Calculated properties

## LaBi$_2$O$_4$Br (P4/mmm, no. 123)
DFT (r2SCAN) results
unit cell volume: 148.5 Å³
number of atoms in the cell: 8

## Ni$_3$Rh$_2$CdGa$_4$Pb (P4/nmm, no. 129)
DFT (r2SCAN) results
conventional cell volume (22 atoms): 323.0 Å³
volume per atom: 14.68 Å³